1. cubic indium phosphide (100) on a tetragonal tin monoxide (001) substrate: r2SCAN+rVV10 closest atomic contact across the interface 2.40 Å
2. trigonal germanium dioxide (101̄1) on a β-KBiS₂(112̄0) substrate: r2SCAN+rVV10 closest atomic contact across the interface 1.69 Å
3. bcc niobium(110) on a rhombohedral boron subarsenide (011̄2) substrate: r2SCAN+rVV10 closest atomic contact across the interface 2.26 Å, interface dipole Δ 0.37 eV
4. P3112 V6C5(0001) on Pbcn CaB2O4(101): r2SCAN+rVV10 closest atomic contact across the interface 1.41 Å, interface dipole Δ 1.34 eV
5. α2-Ti₃Al(101̄0) on a cubic copper(I) iodide (100) substrate, fit 2: r2SCAN+rVV10 closest atomic contact across the interface 2.34 Å, interface dipole Δ -0.516 eV
6. trigonal nickel ditelluride (0001) on an orthorhombic silicon disulfide (110) substrate: r2SCAN+rVV10 closest atomic contact across the interface 3.42 Å, interface dipole Δ 0.15 eV
7. L21 Co₂FeSi(111) on a trigonal CaMg₂Bi₂(0001) substrate: r2SCAN+rVV10 closest atomic contact across the interface 2.49 Å
8. cubic rhodium silicide (110) on a skutterudite cobalt triantimonide (110) substrate: r2SCAN+rVV10 closest atomic contact across the interface 2.22 Å
9. cubic TiRu(110) on a chalcopyrite copper aluminum ditelluride (110) substrate: r2SCAN+rVV10 closest atomic contact across the interface 2.37 Å, interface dipole Δ 0.38 eV
10. trigonal AgScSe₂(101̄0) on a cubic germanium(100) substrate: r2SCAN+rVV10 closest atomic contact across the interface 2.45 Å, interface dipole Δ 0.820 eV
11. hexagonal indium nitride (101̄0) on a silica(110) (I4̄2d) substrate: r2SCAN+rVV10 closest atomic contact across the interface 1.70 Å
12. NaTl-type LiGa(100) on a cubic Ca₃SnO(100) substrate: r2SCAN+rVV10 closest atomic contact across the interface 1.83 Å, interface dipole Δ 1.74 eV
13. trigonal platinum diselenide (0001) on a layered lithium niobite (0001) substrate: r2SCAN+rVV10 closest atomic contact across the interface 2.56 Å, interface dipole Δ 3.35 eV
14. P6/mmm NbB2(10-11) on R-3m Bi2Te3(0001): r2SCAN+rVV10 closest atomic contact across the interface 2.42 Å
15. trigonal tantalum hemicarbide (101̄0) on a cubic boron arsenide (100) substrate, fit 2: r2SCAN+rVV10 closest atomic contact across the interface 2.28 Å
16. P-4m2 AlInAs2(001) [zincblende (100)] on I-42d CuAlTe2(001), fit 4: r2SCAN+rVV10 minimum atom–atom separation across the interface 2.37 Å
17. cubic niobium-tin(110) on a cubic gallium phosphide (110) substrate: r2SCAN+rVV10 closest atomic contact across the interface 2.42 Å, interface dipole Δ -1.24 eV
18. tetragonal VNi₃(101) on a chalcopyrite CaGeN₂(110) substrate: r2SCAN+rVV10 closest atomic contact across the interface 1.77 Å, interface dipole Δ 1.16 eV
19. cubic magnesium aluminate (100) on a trigonal tellurium(101̄0) substrate: r2SCAN+rVV10 closest atomic contact across the interface 2.70 Å
20. L12 VIr₃(100) on a cubic strontium oxide (100) substrate: r2SCAN+rVV10 closest atomic contact across the interface 2.11 Å, interface dipole Δ 4.71 eV
21. α-Al(100) on a PbFCl-type calcium hydride bromide (001) substrate: r2SCAN+rVV10 closest atomic contact across the interface 3.73 Å, interface dipole Δ 0.165 eV
22. orthorhombic scandium digermanide (010) on a rhombohedral germanium telluride (112̄0) substrate: r2SCAN+rVV10 closest atomic contact across the interface 2.44 Å, interface dipole Δ -1.59 eV
23. pyrite-type copper disulfide (100) on a cubic indium phosphide (100) substrate: r2SCAN+rVV10 closest atomic contact across the interface 2.18 Å, interface dipole Δ -0.60 eV
24. Chevrel-phase Mo₃Te₄(011̄2) on a trigonal lanthanum oxide (0001) substrate: r2SCAN+rVV10 closest atomic contact across the interface 1.96 Å, interface dipole Δ 0.88 eV
25. Fd-3m LuRh2(110) on R-3m RbLuO2(10-14): r2SCAN+rVV10 closest atomic contact across the interface 2.10 Å, interface dipole Δ 2.82 eV
26. rhombohedral diyttrium carbide (101̄4) on a monoclinic lutetium niobate (010) substrate: r2SCAN+rVV10 closest atomic contact across the interface 2.18 Å, interface dipole Δ -1.16 eV
27. hexagonal LaCu₂(0001) on an ilmenite-type calcium stannate (0001) substrate: r2SCAN+rVV10 closest atomic contact across the interface 2.40 Å, interface dipole Δ 2.94 eV
28. tetragonal Hf₃Ge₂(100) on an orthorhombic GeAsSe(001) substrate: r2SCAN+rVV10 closest atomic contact across the interface 2.57 Å, interface dipole Δ -1.40 eV
29. orthorhombic dicobalt silicide (101) on a hexagonal manganese arsenide (101̄0) substrate: r2SCAN+rVV10 closest atomic contact across the interface 2.31 Å, contact potential across the interface 0.0622 eV
30. hexagonal magnesium(0001) on a cubic sodium selenide (110) substrate, fit 3: r2SCAN+rVV10 closest atomic contact across the interface 2.67 Å, interface dipole Δ 1.12 eV
31. L12 NbIr₃(100) on a trigonal SrZn₂P₂(101̄1) substrate: r2SCAN+rVV10 closest atomic contact across the interface 2.33 Å, interface dipole Δ 2.01 eV
32. Pnma SrRuO3(100) on F-43m GaN(110): r2SCAN+rVV10 closest atomic contact across the interface 1.86 Å, interface dipole Δ -0.30 eV